Simulation summary

* Ti4GeSi3 (P21/m, monoclinic): r2SCAN meta-GGA magnetic moment 0.00 μB per formula unit
* Be6Zn6CuGeS14 (R3, rhombohedral): r2SCANh total magnetic moment per formula unit 0.00 μB
* Bi3Th5 (P63/mcm, hexagonal): r2SCAN+rVV10 (remark: the magnetic order is undecided) net moment per formula unit 1.25 μB
* downeyite (SeO2): r2SCAN+rVV10 magnetic moment 0.00 μB/formula unit
* Ni3Pt12Co (P4/mmm, tetragonal): DFT (PBEsol) magnetic moment 5.69 μB per formula unit
* Ta2TiN2 (R-3m, rhombohedral): r2SCAN meta-GGA total spin moment 0.00 μB per formula unit
* PbCaTe2 (R-3m, rhombohedral): r2SCAN meta-GGA magnetic moment per formula unit 0.00 μB
* ZnBaSe2 (I-42d, tetragonal): r2SCAN meta-GGA magnetic moment 0.00 μB/formula unit
* Fe7Zr2 (C2/m, monoclinic): r2SCAN meta-GGA magnetic moment 14.95 μB/formula unit
* ScCuPbS3 (Cmcm, orthorhombic): r2SCAN meta-GGA total spin moment 0.00 μB/formula unit
* LiAcSb2Se (P4/nmm): DFT (PBEsol) net moment per formula unit 0.00 μB
* SnBaS3 (Pnma, orthorhombic): HSE06+D3 magnetic moment 0.00 μB per formula unit
* Sc4IrCo (P4/mmm): DFT (PBEsol) (remark: another spin order may be lower) net magnetic moment per f.u. 0.64 Bohr magnetons
* delafossite CuLaO2 (R-3m, rhombohedral): DFT (PBEsol) magnetic moment 0.00 μB per formula unit
* Hg2MnZnS2Se2 (P1): r2SCAN meta-GGA total spin moment 0.00 μB/formula unit
* Al4Co2Fe (I4/mmm, tetragonal): WC total magnetic moment per formula unit 0.00 μB
* ZnPt2K2 (Ibam, orthorhombic): DFT (PBE) net magnetic moment 0.00 μB/formula unit
* Hg3Au2La (P6/mmm, hexagonal): r2SCAN meta-GGA net magnetic moment 0.00 μB/formula unit
* In2Ge3Te3O18 (P321, trigonal): r2SCAN meta-GGA magnetic moment per formula unit 0.00 μB
* AlSbF8 (C2/c, monoclinic): r2SCAN meta-GGA magnetic moment 0.00 μB/formula unit
* ZnLi2Se2 (P3m1, trigonal): r2SCAN+rVV10 net moment per formula unit 0.00 μB
* AlCdCuTe3 (I-42d, tetragonal): r2SCAN+rVV10 net magnetic moment 0.00 μB per formula unit
* NiCo2Pd3Si3 (Pm, monoclinic): vdW-DF-C09 (remark: another spin order may be lower) total magnetic moment 0.66 μB/formula unit
* HgMn2Ti3 (P4/mmm, tetragonal): r2SCAN meta-GGA net magnetic moment per f.u. 0.00 Bohr magnetons
* inverse perovskite Sr3GeO (Pnma, orthorhombic): HSE06 hybrid DFT total spin moment 0.00 μB/formula unit
* Al2FeF9 (P-3m1, trigonal): DFT (PBE) (remark: other calculations of this phase find no net moment) total magnetic moment 5.00 μB per formula unit
* MoLiN2 (R3m, rhombohedral): r2SCAN meta-GGA (remark: the magnetic order is undecided) magnetic moment per formula unit 0.27 μB
* Ti17O47 (P2/m): HSE06 hybrid DFT (remark: another spin order may be lower) net magnetic moment 26.00 μB per formula unit
* FeBiCaO4 (Pnma, orthorhombic): r2SCAN+U net magnetic moment per f.u. 0.00 Bohr magnetons
* Sn5S7 (C2/m, monoclinic): r2SCAN+rVV10 total magnetic moment 0.00 μB/formula unit
* Al2Be6O9 (P-31m, trigonal): r2SCAN meta-GGA total magnetic moment 0.00 μB/formula unit
* AgHg2AlTe4 (I-4): r2SCAN meta-GGA total magnetic moment 0.00 μB per formula unit